Calculated properties

compound	space group	functional	result
Sn$_{2}$Ge$_{4}$SiC	Fmm2	r2SCAN meta-GGA	volume of the conventional unit cell 701.0 Å³; number of atoms in the cell 32
LuAlTa$_{2}$O$_{8}$	Imm2	r2SCAN meta-GGA	volume of the conventional unit cell 276.8 Å³; number of atoms in the cell 24
Tl$_{2}$NbO$_{3}$F	I4mm	LAK	volume of the conventional unit cell (14 atoms) 246.4 Å³
Ti$_{4}$MoAl$_{3}$	P4/mmm	GGA-PBEsol	volume of the conventional unit cell 125.4 Å³; number of formula units Z 1; volume per atom 15.68 Å³